First-principles data

At the an independent-particle absorption spectrum with spin-orbit coupling (r2SCAN, with HSE06's shift) level, BiAuO2 (P21/m) (gap: HSE06, wavelength: 633, thickness: 500) shows a calculated blueshift of the optical absorption onset from the electronic band gap, spin–orbit effects included of 0.64 eV, an index of refraction at λ = 633 nm with spin–orbit interaction of 2.90 and a double refraction at a wavelength of 633 nm with spin-orbit effects included of 0.432.